First-principles data

[r2SCAN meta-GGA] K4O4Zr in P-1, no. 2: energy separation ΔE to the next valence band = 0.00 eV
[r2SCAN+rVV10] BiK3Se6Tm2 in C2/m, no. 12: energy separation ΔE to the next valence band = 0.09 eV
[r2SCAN meta-GGA] Ag2PdPt3S8 in P2/m, no. 10: energy separation ΔE to the next valence band = 0.43 eV
[r2SCAN meta-GGA] Li2AlO(BO3) in P21/c: energy separation ΔE to the next valence band = 0.00 eV